{"compound": "Mg6Au5Sn", "space_group": "No. 71", "method": "r2SCAN", "density of states at the Fermi level with spin-orbit coupling [per eV per atom]": 0.27}